Computed values

formula & symmetry & theory & result \\
\hline
BiInO4 & No. 65 & HSEsol & volume of the conventional unit cell (12 atoms) 154.8 Å³; volume per atom 12.90 Å³ \\
K2Ba3Hf2O5ClF5 & P4/nmm & r2SCAN+rVV10 & volume of the conventional unit cell 613.8 Å³; number of formula units Z 2 \\
ThGeTe & I4/mmm & r2SCAN+rVV10 & volume of the conventional unit cell (Z = 4) 326.0 Å³ \\
TaPt2Ni & No. 119 & r2SCAN+SOC & volume of the conventional unit cell (8 atoms) 116.0 Å³; volume per atom 14.51 Å³ \\
PtPb2 & No. 225 & LDA+SOC & volume of the conventional unit cell (Z = 4) 291.2 Å³ \\
LuMoO4Cl & No. 2 & BEEF-vdW & volume of the conventional unit cell (14 atoms) 245.6 Å³ \\
Sr2ZnN2 & No. 12 & PET-OMat-S (machine-learned potential) & volume of the conventional unit cell (Z = 4) 389.1 Å³ \\
FeNi7B4 & No. 35 & PET-OMat-S (machine-learned potential) & volume of the conventional unit cell 210.4 Å³; number of formula units Z 2 \\
beta-Ag2Te & P21/c & r2SCAN+rVV10 & volume of the conventional unit cell (12 atoms) 276.7 Å³ \\
LaAgMgCd4 & No. 123 & hybrid DFT (HSE06) & volume of the conventional unit cell 179.0 Å³; number of formula units Z 1 \\
L12 Ag3Au & No. 221 & BLYP & volume of the conventional unit cell (Z = 1) 77.38 Å³; volume per atom 19.34 Å³ \\
TiCuAl3 & No. 107 & DFT (PBEsol) & volume of the conventional unit cell (10 atoms) 147.2 Å³; volume per atom 14.72 Å³ \\